DFT results

Formula  Space group  Theory  Remark  Result
Mo₂Co₃Ni  P6̄m2  HSE06  doubtful  volume of the conventional unit cell (6 atoms) 78.32 Å³
Ir₂NiSi₂  P3m1  r²SCAN  -  conventional cell volume 149.3 Å³; number of atoms in the cell 10
Ti4Mn2O  Fd-3m  r²SCAN  -  unit-cell volume 1504 Å³; number of formula units Z 16
Zn(OH)2·H2O  P31c  r²SCAN  -  conventional cell volume 529.4 Å³; number of atoms in the cell 48; volume per atom 11.03 Å³
CuAgZnSnS₄  I4̄  PBEsol  -  cell volume (16 atoms) 332.5 Å³
YSi2TaO8  I-4  LDA  -  unit cell volume 231.5 Å³; number of formula units Z 2
CuNi3Sn2Sb  Cm  PBEsol  -  cell volume 229.0 Å³; number of formula units Z 2; volume per atom 16.36 Å³
CsPdRhF₆  Imma  r²SCAN  -  unit cell volume (Z = 4) 609.1 Å³; volume per atom 16.92 Å³
SiGe₃S₄Se₄  P1  PET-OMat-S (machine-learned potential)  -  volume of the unit cell (12 atoms) 327.5 Å³
SiGe  I4̄m2  GFN1-xTB (tight binding)  -  unit cell volume 276.6 Å³; number of formula units Z 6; volume per atom 23.05 Å³
Nd₂MnTiO₆  P2₁/c  r²SCAN  -  volume of the conventional unit cell (20 atoms) 247.4 Å³; volume per atom 12.37 Å³
TiGe  P6₃/mmc  HISS  -  conventional cell volume 70.39 Å³; number of atoms in the cell 4